Computed values

Formula & Symmetry & Theory & Result \\
\hline
monoclinic sodium manganese dioxide (NaMnO2) & No. 13 & PBEsol & volume of the unit cell 85.04 Å³; number of atoms in the cell 8; volume per atom 10.63 Å³ \\
orthorhombic Sr11InSb9 & No. 45 & r²SCAN+rVV10 & volume of the unit cell (84 atoms) 2866 Å³; volume per atom 34.12 Å³ \\
cubic Hg7Cd24TcTe32 & No. 215 & r²SCAN+rVV10 & volume of the unit cell (Z = 1) 2214 Å³ \\
monoclinic thallium(I) triiodide (TlI3) & No. 12 & r²SCAN+rVV10 & volume of the unit cell (16 atoms) 667.2 Å³; volume per atom 41.70 Å³ \\
SnZrBr6 & R-3 & HSEsol & volume of the unit cell (hexagonal axes) 758.5 Å³; number of atoms in the cell 24 \\
orthorhombic InGaAl2P4 & No. 38 & PET-OMAD-S (machine-learned potential) & volume of the unit cell 344.7 Å³; number of formula units Z 2; volume per atom 21.54 Å³ \\
Tb5Cu2Bi & I4/mcm & r²SCAN & volume of the unit cell 823.0 Å³; number of atoms in the cell 32 \\
tetragonal Ba2NbO4 & No. 139 & PBEsol & volume of the unit cell (14 atoms) 219.7 Å³ \\
orthorhombic Ba8RhPdPt2 & No. 65 & r²SCAN & volume of the unit cell 1037 Å³; number of atoms in the cell 24 \\
monoclinic Hg3Zn3Se4Te2 & No. 8 & Stillinger-Weber (force field) & volume of the unit cell 653.5 Å³; number of formula units Z 2 \\
tetragonal ZnIn2P4 & No. 122 & r²SCAN+rVV10 & volume of the unit cell 647.6 Å³; number of atoms in the cell 28 \\
tetragonal CaEu2Zn2Ga & No. 107 & PET-OMat-S (machine-learned potential) & volume of the unit cell 622.6 Å³; number of atoms in the cell 24 \\
KMnBi & P4/nmm & r²SCAN & volume of the unit cell 188.5 Å³; number of formula units Z 2 \\
monoclinic BaGd7Sc8HO15 & No. 8 & r²SCAN & volume of the unit cell (64 atoms) 1145 Å³ \\
Sr2Pt4AgP3 & P-4m2 & PET-MAD-S 1.6 (machine-learned potential) & volume of the unit cell (10 atoms) 188.0 Å³ \\
cubic MgNi4Bi & No. 216 & r²SCAN & volume of the unit cell 331.0 Å³; number of atoms in the cell 24 \\